With r2SCAN+rVV10, we obtain for Nb3AsSe3 (space group P63/m) a highest plasma frequency ω_p in any direction of 2.45 eV and a maximum-to-median ratio of the three principal plasma frequencies of 1.7.

With r2SCAN+rVV10, we obtain for Y₃Ge₃Br₂ (space group C2/m, no. 12) a highest plasma frequency ω_p in any direction of 2.72 eV and a maximum-to-median ratio of the three principal plasma frequencies of 1.4.

With r2SCAN+rVV10, we obtain for GaNiZr (space group P-62m, no. 189) a highest plasma frequency ω_p in any direction of 4.83 eV and a maximum-to-median ratio of the three principal plasma frequencies of 5.3.

Calculations on WTe2I (space group Pmmn) with r2SCAN+rVV10 yield a highest plasma frequency ω_p in any direction of 5.59 eV and a maximum-to-median ratio of the three principal plasma frequencies of 1.7.

With r2SCAN+rVV10, we obtain for Ru₂Lu₇Te₂ (space group Imm2, no. 44) a highest plasma frequency ω_p in any direction of 1.88 eV and a maximum-to-median ratio of the three principal plasma frequencies of 1.1.

Calculations on Rh₃Ru₃Pr₂B₄ (space group P6/mmm, no. 191) with r2SCAN+rVV10 yield a highest plasma frequency ω_p in any direction of 5.29 eV and a maximum-to-median ratio of the three principal plasma frequencies of 2.2.

With r2SCAN+rVV10, we obtain for Pb₈PtCs₆ (space group R-3, no. 148) a highest plasma frequency ω_p in any direction of 2.80 eV and a maximum-to-median ratio of the three principal plasma frequencies of 5.1.

Calculations on TaNiTe₅ (space group Cmcm, no. 63) with r2SCAN+rVV10 yield a highest plasma frequency ω_p in any direction of 4.13 eV and a maximum-to-median ratio of the three principal plasma frequencies of 1.5.

With r2SCAN+rVV10, we obtain for Bi₄Pd₄K₃ (space group Pm, no. 6) a highest plasma frequency ω_p in any direction of 3.18 eV and a maximum-to-median ratio of the three principal plasma frequencies of 1.9.

Calculations on LuB₂C (space group Pbam, no. 55) with r2SCAN+rVV10 yield a highest plasma frequency ω_p in any direction of 5.00 eV and a maximum-to-median ratio of the three principal plasma frequencies of 1.3.